- Rh5Al3 (Cmmm, #65): PBEsol cell volume V (16 atoms) 214.4 Å³, volume per atom 13.40 Å³
- Ca2Sn2AsP (P4mm): PBEsol volume of the conventional unit cell 153.7 Å³, number of formula units Z 1
- Rh4Ni2In2BC (I4/mmm, #139): HSE03 unit-cell volume (20 atoms) 258.2 Å³, volume per atom 12.91 Å³
- VPd2Zn (P4/mmm, #123): r2SCAN conventional cell volume 55.64 Å³, number of formula units Z 1
- YZr2Al4 (I4/mmm): SOGGA volume of the conventional unit cell (Z = 2) 279.1 Å³
- Co3Al4 (C2/m, #12): PBE unit cell volume 199.4 Å³, number of formula units Z 2
- Zr4N3O (Cmmm): SevenNet-l3i5 (machine-learned potential) cell volume V 196.7 Å³, number of formula units Z 2
- Pt2Rh (P-3m1): HSE12 volume of the unit cell 43.73 Å³, number of formula units Z 1